Computed values

We ran r²SCAN on Pt7Mg in Fm-3m and found that its 5d-projected local density of states at the Fermi level per eV per platinum atom is 1.21.
We ran r²SCAN on Sn9MgCa2 in P4/mmm and found that its mean interband ε″ (800–2500 nm) is 107.